- Y4AuTe (Pnma): r2SCAN meta-GGA principal EFG component V_zz at the Te site -7.94 ×10²¹ V/m², η of the EFG at Te 0.69
- SrS2 (C2/c): r²SCAN+rVV10 dE_g/dP -9.3 meV/GPa, computed V(dE_g/dV) 0.43 eV, computed hydrostatic deformation potential of the lowest direct gap (dE/d ln V) 0.57 eV, modulus of hydrostatic compression 46.1 GPa
- TiV₂Se₄ (C2/m, monoclinic): r2SCAN meta-GGA bulk-to-shear modulus ratio 1.62, P-wave velocity V_P 4.86 km s⁻¹, transverse elastic wave velocity v_t 2.82 km s⁻¹, mean acoustic wave velocity 3.13 km s⁻¹, Debye characteristic temperature 345 K, κ_L,min 0.80 W m⁻¹ K⁻¹
- Cs₂AgP₂O₇ (Cc, monoclinic): r2SCAN meta-GGA hole effective mass m_h* at 6° from the (001) normal 3.2 m0, hole band mass in a direction inclined at 6° to [100] 16 m0